Calculated properties

Q: What does r²SCAN+U give for Ca$_2$NbMoO$_6$ (space group C2/m)?
A: The distance to the convex hull is 0.0 meV per atom and the volumetric mass density is 4.90 g/cc.

Q: What does r²SCAN+rVV10 give for MgI$_2$ (magnesium diiodide) (space group R$\bar{3}$m)?
A: The distance to the convex hull is 0.0 meV per atom, the cohesive energy per atom is 2.80 eV atom⁻¹, the volumetric mass density is 4.48 g/cc and the formation energy with SOC is -1.204 eV atom⁻¹.
In experiments on MgI2 (P-3m1), the cohesive energy is 2.52 eV per atom (heats of formation) and the formation enthalpy is -86 kcal/mol, or -1.24 eV/atom (298 K). In experiments on MgI2 (hexagonal, P-3m1), the density is 4.43 g/cm³.

Q: What does r²SCAN+rVV10 give for BaAu$_2$Se$_2$ (space group I4$_1$/amd)?
A: The distance to the convex hull is 22 meV per atom, the cohesive energy per atom is 4.02 eV atom⁻¹, the volumetric mass density is 7.91 g/cc and the formation energy with SOC is -0.950 eV atom⁻¹.

Task: estimate the r²SCAN+rVV10 result for NaInGeS3 (space group P21/m).
Answer: distance to the convex hull 36 meV per atom, cohesive energy per atom 3.66 eV atom⁻¹ and volumetric mass density 3.83 g/cc